DFT results

According to HSE06, Lu$_{4}$B$_{2}$O$_{9}$ (space group P2$_{1}$/c, #14) has a unit cell volume (60 atoms) of 725.4 Å³. At the LDA level, CaCuTeF (space group P4/nmm) shows a unit cell volume (8 atoms) of 138.8 Å³. According to vdW-DF-C09, orthorhombic PbCl$_{2}$ has a unit cell volume of 303.7 Å³, a number of atoms in the cell of 12 and a volume per atom of 25.31 Å³. At the r2SCAN+rVV10 level, InSc2AlO5 (space group P3m1) shows a unit cell volume of 116.8 Å³ and a number of formula units Z of 1. At the HSE12s level, SnNi$_{2}$S$_{3}$ (space group P$\bar{3}$m1, #164) (remark: doubtful: it relaxed to a cell whose proportions differ from the given one's by over 8%) shows a unit cell volume of 242.5 Å³ and a number of formula units Z of 2. At the r2SCAN level, InAl$_{3}$ (space group Cmmm, #65) shows a unit cell volume of 148.2 Å³ and a number of formula units Z of 2. According to PBE, W$_{7}$Mo (space group P$\bar{4}$m2, #115) has a unit cell volume of 130.1 Å³ and a number of formula units Z of 1. At the r2SCAN+rVV10 level, SrNF (space group C2/m) shows a unit cell volume (12 atoms) of 185.8 Å³. At the PBE level, LaIr$_{4}$B$_{4}$ (space group P4$_{2}$/n, #86) shows a unit cell volume of 238.5 Å³ and a number of formula units Z of 2. According to HSE06, Na$_{2}$Ga$_{2}$Se$_{3}$Te (space group C2, #5) has a unit cell volume of 455.4 Å³ and a number of atoms in the cell of 16. At the r2SCAN+rVV10 level, SrBi$_{2}$O$_{6}$ (space group P$\bar{3}$1m, #162) shows a unit cell volume of 142.1 Å³ and a number of atoms in the cell of 9. At the rMS-RPBEl level, BaZnPbGa$_{2}$ (space group Imm2, #44) shows a unit cell volume (10 atoms) of 255.3 Å³. According to r2SCAN+D4, Bi2Te3 (space group C2/m) has a unit cell volume of 353.5 Å³ and a number of formula units Z of 2. According to LDA, fluorite-type PtSn$_{2}$ has a unit cell volume (12 atoms) of 262.1 Å³. At the r2SCAN level, WFe$_{6}$Si (space group P4/mmm, #123) shows a unit cell volume (8 atoms) of 93.60 Å³. According to PBE, CoNiAl$_{2}$ (space group Pmm2, #25) has a unit cell volume (4 atoms) of 49.68 Å³. At the r2SCAN level, InGa$_{2}$ (space group R$\bar{3}$m, #166) shows a unit cell volume (hexagonal axes) of 206.1 Å³, a number of atoms in the cell of 9 and a volume per atom of 22.91 Å³. According to LDA, Ga$_{4}$PAs$_{2}$Sb (space group I$\bar{4}$, #82) has a unit cell volume of 367.2 Å³, a number of atoms in the cell of 16 and a volume per atom of 22.95 Å³. According to MACE-MPA-0 (machine-learned potential), Mg$_{3}$InSc$_{4}$Ni$_{2}$ (space group Amm2, #38) has a unit cell volume of 403.8 Å³, a number of atoms in the cell of 20 and a volume per atom of 20.19 Å³. According to r2SCAN, Ti3Ru3Ni2Al2 (space group Amm2) has a unit cell volume (20 atoms) of 269.9 Å³. According to PBE, Ga6BiPO14 (space group R3m) has a unit cell volume (hexagonal axes, Z = 3) of 801.4 Å³ and a volume per atom of 12.14 Å³. At the HSE06 level, V$_{3}$FeN (space group Cmcm, #63) shows a unit cell volume of 213.7 Å³, a number of formula units Z of 4 and a volume per atom of 10.69 Å³. At the EAM (force field) level, W$_{3}$Mo$_{4}$ (space group C2/m, #12) shows a unit cell volume (Z = 2) of 221.6 Å³. At the HSE06 level, Cs$_{2}$PbTe$_{2}$ (space group Ibam, #72) shows a unit cell volume of 1038 Å³ and a number of atoms in the cell of 20.